First-principles data

t-ZrO2, iron at an interstitial site (Fe_i) | r²SCAN with HSE06 band edges (remark: further charges may be stable) | E_ZPL (electron capture, initial charge +3) 3.10 eV | Franck-Condon shift dFC for capture of an electron by a center of charge +3 0.91 eV | mean phonon energy Eph for capture of an electron by the +3 charge state 67 meV | lower limit of the Huang-Rhys parameter for electron capture at q = +3 13.6 | classical electron capture barrier for charge state +3 1.31 eV | luminescence peak if a centre of charge +3 captures an electron radiatively 2.19 eV
Pt1 S1 Se1 in R-3m, +5.4% shear strain between [1-100] and [0001] | rVV10 | frequency of the lowest Γ-point optical mode (negative values denote imaginary frequencies) 27.11 1/cm
(100)-oriented ordered Mg0.5Hg0.5Te surface in I-42d | DFT-r2SCAN | surface energy γ 0.27 J/m2
YSc2Au3Sb4 in I-42d | r²SCAN+rVV10 | V/N 22.7 Å3/atom
Bi2 Mg1 O6 Rh1 in P21/c | DFT-r2SCAN | N(EF) 0.23 per eV per atom
Ba2 N2 O12 Si6 Sr1 in P-3, at 300 K | DFT-r2SCAN | frequency at 50% cumulative lattice thermal conductivity for 100 nm grains 98 1/cm | frequency at 90% cumulative lattice thermal conductivity for 100 nm grains 478 1/cm
PtCu2Au5 in Pbam | DFT-r2SCAN | PDOS(EF) of platinum 5d orbitals per eV per atom of Pt 0.35 | PDOS(EF) of copper 3d orbitals per eV per atom of Cu 0.18 | PDOS(EF) of gold 5d orbitals per eV per atom of Au 0.074
tetragonal chalcocite (Cu2S) | r²SCAN+rVV10 | E_f -0.20 eV/atom [lab value: Cu2S (phase not stated): formation enthalpy -79.5 kJ/mol]
Gd1 S1 in Fm-3m | DFT-HSE06 | theoretical band-gap energy 0.00 eV
C78H22 glass (ρ = 1.973 g/cm³) | r²SCAN+rVV10 (remark: a learned potential made the glass) | elastic modulus 168.463 GPa | mean coordination number 3.148 | mean bond distance 1.435 Å | formation energy per atom 0.341 eV/atom | pressure (p) 3.777 GPa
ordered PdPtSe0.5S1.5 in P-4m2 | DFT-HSE06 | theoretical direct gap Eg^dir 0.86 eV | theoretical Eg (with SOC) 0.66 eV | theoretical minimum direct band gap with spin-orbit coupling 0.66 eV
B1 Na3 P2 in P21/c, substitutional beryllium impurity at the boron site (Be_B), in the growth that favours it most | r²SCAN with HSE06 band edges (remark: further charges may be stable) | defect formation energy ΔHD,q (q = 0, EF = EV) 1.21 eV | defect formation energy ΔHD,q (q = -1, EF = EV) 1.94 eV
ordered MnI1.5Cl0.5 in C2/m | r²SCAN+U+rVV10 | electron occupation of the 3d subshell per manganese atom 5.2 | centroid of the occupied Mn 3d PDOS (E_VBM = 0) -3.89 eV | electron occupation of the 5p subshell per iodine atom 5.5 | centroid of the occupied I 5p PDOS (E_VBM = 0) -2.04 eV | electron occupation of the 3p subshell per chlorine atom 5.6 | centroid of the occupied Cl 3p PDOS (E_VBM = 0) -3.45 eV
Cl6 Cu2 Hg1 Rb2 in C2/m | r²SCAN+rVV10 | me*[010] 0.30 m0 | me* (2° from c*) 0.42 m0 | effective mass mn* for electrons 2° away from the a axis 1.0 m0
K2UZrS4 in P2/m | DFT-r2SCAN | electron occupation of the 3p subshell per sulfur atom 4.8 | band center ε_3p − EF of occupied S states -4.20 eV
ordered In0.5Ga0.25Al0.25Te in P3m1, carriers: holes | a thermal average over PBEsol's bands (fitted to HSE06's, with spin-orbit coupling) | hole transport effective mass m*σ from HSE06 bands 0.353 m0